DFT results

the study of a defect (r2SCAN+rVV10, along one configuration coordinate) run on triclinic Ag4Hg3Sn2Se9 (space group P1), point defect Pd_Ag finished: room-temperature spectral width of the acceptor emission = 0.16 eV
the study of a defect (r2SCAN+rVV10, along one configuration coordinate) run on Cu2MgSnTe4 (space group I-42m), Ni on Cu's site finished: room-temperature spectral width of the acceptor emission = 0.15 eV